compound; symmetry; theory; unit cell volume (Z = 2) [Å³]
BaBe2N2; I4/mmm; r2SCAN+rVV10; 108.3